B1 BaPo (100), atoms: as cut | r2SCAN+rVV10 | surface semilocal IP: 4.18 eV | surface electron affinity at the semilocal level: 2.55 eV
cubic BaZrO₃(110)/cubic HfO₂(110), fit 3 | r2SCAN+rVV10 with HSE06 band edges | valence band offset ΔEv (positive if lower in the substrate): -0.487 eV | conduction band offset ΔEc (positive if lower in the substrate): -1.24 eV